First-principles data

[hybrid DFT (HSE06)] RbIn₄I₅ (space group I4/m, No. 87): calculated bandgap energy = 2.16 eV
[hybrid DFT (HSE06)] Ag₂Mg(SeO₃)₂ (space group C2/m, No. 12): calculated bandgap energy = 3.63 eV
[CAM-B3LYP] Li3YAs2 (space group P-3m1): calculated bandgap energy = 3.13 eV
[GW (G₀W₀@r2SCAN)] Ba₄ZrO₆ (space group R3̄c, No. 167): calculated bandgap energy = 4.99 eV
[DFT (r2SCAN)] Li₄SmTb₃Se₈ (space group R3̄m, No. 166) (remark: 4f levels left out): calculated bandgap energy = 1.87 eV
[hybrid DFT (HSE06)] Sr₂VO(AsO₄)₂ (space group Cc, No. 9): calculated bandgap energy = 3.24 eV
[hybrid DFT (HSE06)] Mg₅SeS₄ (space group I4/mmm, No. 139): calculated bandgap energy = 3.54 eV
[hybrid DFT (HSE06)] monoclinic Ga₂S₃ (space group Cc, No. 9), ε_biax = +3.6% in the (001) plane: calculated bandgap energy = 2.93 eV; vs experimental value: unstrained Ga2S3 (Cc): band gap 3.4 eV
[hybrid DFT (HSE06)] KLiO₂ (space group P6₃/mmc, No. 194): calculated bandgap energy = 3.38 eV
[HSE06+D3] Li₂SiS₃ (space group Cmc2₁, No. 36): calculated bandgap energy = 4.15 eV
[hybrid DFT (HSE06)] C₁₂H₆N₁₈ORb₂ (space group C2/c, No. 15): calculated bandgap energy = 4.68 eV
[r2SCAN0] BaCaAg2As2 (space group P-3m1), +1.5% uniaxial strain along [11-20], other dimensions held: calculated bandgap energy = 1.33 eV
[hybrid DFT (HSE06)] K₃LaNd₂O₆ (space group C2/m, No. 12) (remark: 4f levels left out): calculated bandgap energy = 5.15 eV
[hybrid DFT (HSE06)] Eu2SiS4 (space group P21/m): calculated bandgap energy = 2.00 eV
[r2SCAN+rVV10] C₂₀H₂₂CuO₄ (space group P1̄, No. 2): calculated bandgap energy = 1.78 eV
[hybrid DFT (HSE06)] Mn2ZrWO8 (space group Cmmm): calculated bandgap energy = 2.64 eV
[DFT (r2SCAN)] HfCu₄Zn₅ (space group P4/mmm, No. 123): calculated bandgap energy = 0.00 eV
[DFT (r2SCAN)] W3TeS5 (space group R3m): calculated bandgap energy = 0.44 eV
[HSEsol] Sr2NaO2I (space group R-3m), on the lattice of Sr2AgO2I: calculated bandgap energy = 2.61 eV
[vdW-DF2] CsRbAg₂S₂ (space group P4mm, No. 99): calculated bandgap energy = 0.58 eV
[MS-PBEl] Nb₃Cd₂ (space group Fmmm, No. 69): calculated bandgap energy = 0.00 eV
[HSEsol+SOC] Ba₂CdSeO₆ (space group Fm3̄m, No. 225): calculated bandgap energy = 1.69 eV
[r2SCAN+U+rVV10] Tl₆MnI₈ (space group P3̄1m, No. 162): calculated bandgap energy = 2.41 eV
[hybrid DFT (HSE06)] NiTcO5 (space group C2/c): calculated bandgap energy = 2.25 eV